Computed values

* C8H7IO4 (Fdd2): r²SCAN+rVV10 energy above the convex hull 310 meV atom⁻¹, cohesive energy Ec 4.85 eV/atom, theoretical density 2.17 g/cc, DFT+SOC formation energy -0.301 eV/atom
* Sn3SSe2 (C2/c): PET-OMAD-S (machine-learned potential) ΔHf -0.45 eV/atom